Simulation summary

Within PBE, InHCl2 [P4/mmm] is found to have a cell volume V (Z = 1) of 99.59 Å³.
Within MACE-MPA-0 (machine-learned potential), L10 iron platinum is found to have a unit-cell volume of 28.16 Å³ and a number of atoms in the cell of 2.
Within r²SCAN+rVV10, Br12Pm7Rh [R-3] is found to have a unit cell volume (hexagonal axes, Z = 3) of 1945 Å³ and a volume per atom of 32.42 Å³.
Au2SbSn [R-3m] was studied in MACE-MPA-0 (machine-learned potential), where its cell volume (hexagonal axes, 12 atoms) equals 287.7 Å³.
Within BEEF-vdW, As3GeHg2PSn [P1] is found to have a cell volume of 223.2 Å³, a number of formula units Z of 1 and a volume per atom of 27.91 Å³.
Ag4Cu3Ni2Sn3 [P3m1] was studied in PBEsol, where its unit cell volume equals 186.8 Å³, its number of formula units Z equals 1 and its volume per atom equals 15.57 Å³.
Y2Ni4GaGe3 [P-4m2] was studied in r²SCAN, where its cell volume (Z = 1) equals 157.5 Å³.
BInSb2 [P-4m2] was studied in PET-OMAD-S (machine-learned potential), where its unit-cell volume (4 atoms) equals 100.9 Å³.
N20Nb12Ta7 [P-6m2] was studied in r²SCAN, where its unit cell volume equals 420.8 Å³ and its number of formula units Z equals 1.
Within r²SCAN, Ag3Au2In [C2/c] is found to have a conventional cell volume (Z = 4) of 437.0 Å³.
Ge7S8 [Imm2] was studied in r²SCAN+D4, where its cell volume V (30 atoms) equals 746.1 Å³.
Within SCAN+rVV10, SiSe2 (silicon diselenide) [C222] is found to have a cell volume V of 149.1 Å³ and a number of formula units Z of 2.
Within EAM (force field), Al4AuNi7 [Pm] is found to have a unit cell volume of 161.4 Å³ and a number of atoms in the cell of 12.
Within PET-OMat-S (machine-learned potential), AgBS2 [R3m] is found to have a volume of the unit cell (hexagonal axes) of 199.5 Å³ and a number of formula units Z of 3.
Cd4Na5Pb11 [P4/mmm] was studied in r²SCAN, where its cell volume equals 548.8 Å³ and its number of atoms in the cell equals 20.
AlN (aluminum nitride) [P-6m2] was studied in rVV10, where its unit cell volume (Z = 2) equals 51.46 Å³.